First-principles data

Q: What does DFT (r2SCAN) give for a (11-1)-oriented praseodymium aluminum borate surface in C2/c, #15 (outermost layer O, subsurface 2 O) (remark: 4f levels left out)?
A: The position of filled surface states above the valence band edge is 0.56 eV and the azimuthally averaged tensile surface stress is 3.1 N/m.

Q: What does r2SCAN+rVV10 give for Hg2MgRb3Cl9 in P-3m1, #164?
A: The average volume per atom is 27.4 Å^3/atom.

Q: What does r2SCAN with HSE06 band edges give for Se on Zn's site in Zn4SeS3 in P-43m?
A: The spectral width of the emission at T = 300 K (h⁺ capture, initial q = -1) is 0.60 eV.

Task: estimate the DFT (r2SCAN) result for Ir8Mg3Sc in P3m1, #156.
Answer: density of states at the Fermi level 0.57 per eV per atom

Q: What does DFT (r2SCAN) give for Y6CSe2S3 in C2/m, #12?
A: The optical dielectric constant (real part, 633 nm) is -2.2 and the imaginary part of the dielectric function at 633 nm is 3.3.

Q: What does hybrid DFT (HSE06) give for Ga4ZnP4S in R3m, #160?
A: The average electron effective mass is 0.34 m0.

Q: What does DFT (r2SCAN) give for BaOs on amorphous HfO2 (remark: a learned potential made the glass; this method failed a lab check: effective work function on HfO₂)?
A: The effective metal work function is 3.364 eV.

Task: estimate the DFT (r2SCAN) result for a (110)-oriented Ga3PdEu surface in Cmcm, #63 (outermost layer Ga, subsurface 2 Ga).
Answer: displacement of surface gallium atoms away from the middle of the slab -0.06 Å